## 1:2 ordered perovskite Ba₃MgNb₂O₉(0001)/monoclinic Ta₂O₅(100) heterointerface
r2SCAN+rVV10 with HSE06 band edges results
valence offset (film less substrate): 1.66 eV
conduction offset (film less substrate): 1.23 eV

## tetragonal Pb₂ZrTiO₆(110) [perovskite (100)]/hexagonal CuScO₂(112̄0) heterointerface
r2SCAN+rVV10 with HSE06 band edges results
valence offset (film less substrate): -1.05 eV

## R-3m KPrS2(0001) on I41/amd ThSiO4(100)
r2SCAN+rVV10 with HSE06 band edges results
remark: 4f levels left out
valence offset (film less substrate): 4.76 eV
conduction offset (film less substrate): 1.04 eV

## rhombohedral BaGeF₆(011̄2)/tetragonal AgInSe₂(110) heterointerface
r2SCAN+rVV10 with HSE06 band edges results
valence offset (film less substrate): -5.03 eV
conduction offset (film less substrate): 2.64 eV

## hexagonal SrAgP(0001)/A-type Nd₂O₃(011̄1) heterointerface
r2SCAN+rVV10 with HSE06 band edges results
remark: 4f levels left out
valence offset (film less substrate): 4.68 eV
conduction offset (film less substrate): 0.35 eV

## hexagonal SrIn₂P₂(101̄0)/cubic AlAs(110) heterointerface
r2SCAN+rVV10 with HSE06 band edges results
valence offset (film less substrate): 1.89 eV
conduction offset (film less substrate): 0.914 eV

## cubic GaN(110)/cubic GaAs(110) heterointerface
r2SCAN+rVV10 with HSE06 band edges results
valence offset (film less substrate): -1.76 eV
conduction offset (film less substrate): -0.0629 eV
lab value: the interface of GaAs with GaN (cubic): valence band offset = 1.84 eV (GaAs's edge is the higher, XPS), conduction band offset = 0.9 eV (GaN's edge is the higher, film, approximate, from thermionic fit to SIS diode data, temperature-dependent I-V)

## orthorhombic KO(010)/tetragonal Ca₄Sb₂O(001) heterointerface
r2SCAN+rVV10 with HSE06 band edges results
valence offset (film less substrate): -2.04 eV
conduction offset (film less substrate): 0.834 eV

## tetragonal CdSnP₂(100)/cubic AlAs(100) heterointerface, lattice match 2
DFT-HSE06 results
remark: not checked against measurements
valence offset (film less substrate): 0.10 eV
conduction offset (film less substrate): -0.68 eV

## tetragonal InGaSb₂(112) [zincblende (110)]/tetragonal Th₂N₂Te(103) heterointerface
r2SCAN+rVV10 with HSE06 band edges results
valence offset (film less substrate): 1.08 eV
conduction offset (film less substrate): -0.857 eV

## tetragonal RuIn₃(101)/cubic RbAu(110) heterointerface
r2SCAN+rVV10 with HSE06 band edges results
valence offset (film less substrate): 0.28 eV
conduction offset (film less substrate): 0.66 eV

## cubic GaN(110)/orthorhombic SrHfO₃(001) heterointerface
r2SCAN+rVV10 with HSE06 band edges results
valence offset (film less substrate): 1.69 eV
conduction offset (film less substrate): -1.05 eV